First-principles data

## Rb8Pt2AsP3 (space group Cm)
r2SCAN results
volume of the unit cell: 1078 Å³
number of atoms in the cell: 28
volume per atom: 38.50 Å³

## Sn₅S₄Cl₂ (space group Pma2)
r2SCAN+rVV10 results
volume of the unit cell (Z = 2): 634.9 Å³

## Al₂NP (space group P3m1)
PBEsol results
volume of the unit cell (Z = 3): 179.5 Å³

## CsCl-type PdMg
optB88-vdW results
volume of the unit cell (2 atoms): 31.93 Å³

## CuNb (space group P-6m2)
PBEsol results
volume of the unit cell: 29.66 Å³
number of atoms in the cell: 2

## InGa2P3 (space group P3m1)
GFN1-xTB (tight binding) results
volume of the unit cell: 140.7 Å³
number of atoms in the cell: 6

## BaZnSn3 (space group I4mm)
SevenNet-l3i5 (machine-learned potential) results
volume of the unit cell: 299.2 Å³
number of atoms in the cell: 10

## Cu₄TaTi (space group Immm)
HISS results
volume of the unit cell: 160.1 Å³
number of formula units Z: 2